Computed values

tetragonal Y2GeO2 (I4/mmm) | r2SCAN | cell volume (10 atoms) 189.3 Å³ | volume per atom 18.93 Å³